Calculations on monoclinic Al2O3(100)/MoSe2(0001) with r2SCAN+rVV10 yield a work of separation of 0.387 J/m², a shortest distance across of 3.23 Å and an interface dipole of 0.111 eV.
Calculations on Li2O (Fm-3m) (+3% uniaxial deformation along [111]) with PBEsol yield a mean electron mass of 0.51 electron masses.
With r2SCAN, we obtain for Ba7HgAl16O32 (P1) a bulk modulus of 85 GPa.
Calculations on Pr5Bi4Te (R-3m) with rev-vdW-DF2 (remark: 4f moments left out) yield a net moment of 0.00 μB per atom.
Calculations on Co2AuSn (P4/mmm) (-1% biaxial strain in the (100) plane) with PET-OMat-S (machine-learned potential) (remark: without LO-TO splitting) yield a top optical phonon of 229 cm⁻¹.
With r2SCAN, we obtain for BeCu/c-BN(110) an interface energy of 3.09 J/m².
Calculations on CaCu2Si2 (I4/mmm) with r2SCAN + SOC (remark: The undoped crystal's own electrons and holes change the coefficient by 10 μV/K or more up to 10²¹ per cm³ at 300 K, up to 10²¹ at 600 K and up to 10²¹ at 900 K, and the second set's often at heavier doping and lower temperature too. Those values hang on the overlap, and on giving electrons and holes the same relaxation time. r2SCAN can close a real gap) yield a undoped carriers of each sign (300 K) of 8.8e+21 per cm³, a undoped carriers of each sign (600 K) of 8.8e+21 per cm³ and a undoped carriers of each sign (900 K) of 8.8e+21 per cm³.
Calculations on Rb2Hg(HF2)F4 (C2/m) with r2SCAN yield an energy above hull of 26 meV/atom, a cohesive energy of 3.05 eV/atom, a density of 4.93 g/cm³ and a formation energy with spin-orbit coupling of -2.098 eV/atom.
Calculations on LaNi2Ge (Pmma) with r2SCAN yield a width of hyperbolic range of 0.00 eV and a mean interband ε2 from 800 to 2500 nm of 38.
Calculations on La6CuIn5 (Cmmm) with r2SCAN yield an absorption of a small sphere in water (400 to 700 nm) of 18 μm²/μm³ and an absorption of a small sphere in water (700 to 1350 nm) of 4.5 μm²/μm³.
Calculations on CdIn2SiO6 (R3) with r2SCAN yield an energy of formation of -1.97 eV per atom.
With HSE06, we obtain for K2FeF6 (C2/m) a sizes of the largest moments within atomic spheres (Fe) of 3.27 μB and a sizes of the largest moments within atomic spheres (F) of 0.14 μB.